When Ag2HgGeTe3S (Cm) is calculated with MACE-MPA-0 (machine-learned potential), the volume of the unit cell is 496.8 Å³, the number of atoms in the cell is 16 and the volume per atom is 31.05 Å³. We ran r2SCAN meta-GGA on AsNb₅Si₂ (I4/mcm, tetragonal) and found that its unit cell volume is 519.0 Å³ and its number of atoms in the cell is 32. When Hf₃NbO₈ (Pmm2, orthorhombic) is calculated with DFT (PBE), the unit cell volume (12 atoms) is 133.6 Å³ and the volume per atom is 11.13 Å³. We ran rev-vdW-DF2 on SnO (tin monoxide) (Pmn2₁, orthorhombic) and found that its unit cell volume (Z = 2) is 76.20 Å³.